When alpha-Mg is calculated with DFT-r2SCAN, the cell volume V is 44.84 Å³ and the number of atoms in the cell is 2.